Calculated properties

triclinic C26H36MnN2O14 in P-1, #2 by HSE06 hybrid DFT -> calculated energy band gap 4.02 eV
tetragonal LiBa4Ga5Se12 in P-421c, #114, at the r2SCAN+rVV10 geometry by HISS -> calculated energy band gap 3.34 eV
rhombohedral CuInHf2O6 in R3, #146 by sX-LDA -> calculated energy band gap 3.63 eV
orthorhombic BaNiSn3 in Pmn21, #31 by r2SCAN meta-GGA -> calculated energy band gap 0.00 eV